Computed values

[r²SCANh] KBeNbO4 in P63: conventional cell volume (Z = 2) = 216.4 Å³
[GGA-PBEsol] Cd2ZnSeTe2 in C222: volume of the unit cell = 320.4 Å³, number of atoms in the cell = 12
[r2SCAN meta-GGA] trigonal MnTi₂N₃ in P3̄m1, trigonal: unit-cell volume = 114.0 Å³, number of formula units Z = 2
[GGA-PBEsol] triclinic Au₂ZnSnS₃Se in P1, triclinic: unit-cell volume (8 atoms) = 178.9 Å³, volume per atom = 22.37 Å³
[r2SCAN meta-GGA] triclinic GaTaO₄ in P1, triclinic: unit-cell volume = 258.8 Å³, number of formula units Z = 4, volume per atom = 10.78 Å³
[DFT-LDA] orthorhombic TaMoIrAg in Pmm2, orthorhombic: unit cell volume (Z = 1) = 61.33 Å³
[HSE06 hybrid DFT] CdHgZn2S4 in Ama2: unit cell volume (32 atoms) = 727.1 Å³
[GGA-PBEsol] orthorhombic MoTlO₄ in Cmmm, orthorhombic: volume of the conventional unit cell (12 atoms) = 155.4 Å³
[r²SCAN+rVV10] tetragonal CsHgScI₆ in I4̄, tetragonal: volume of the unit cell = 767.9 Å³, number of formula units Z = 2
[r²SCAN+rVV10] monoclinic SnGeO₃ in P2₁/c, monoclinic: cell volume (Z = 4) = 350.8 Å³
[rVV10] monoclinic Hf₂AsTe₂ in C2/m, monoclinic: conventional cell volume = 266.0 Å³, number of atoms in the cell = 10
[r²SCAN+rVV10] ZrS3 in P21/m: cell volume V = 167.2 Å³, number of formula units Z = 2